Calculated properties

| Formula | Space group | Functional | Colour parameter L* | CIE a* | CIE b* | C* |
|---|---|---|---|---|---|---|
| Au2 Pt2 Zn3 | C2/m | r2SCAN meta-GGA | 80 | -1 | 5 | 5 |
| Cu1 Sr2 Zn2 | C2/m | r2SCAN meta-GGA | 86 | -1 | 6 | 6 |
| C1 Ga2 Nb4 | Fd-3m | r2SCAN meta-GGA | 78 | 2 | 2 | 3 |
| Ga1 O6 Pb1 Te1 | P-31c | r2SCAN meta-GGA | 46 | 2 | -5 | 5 |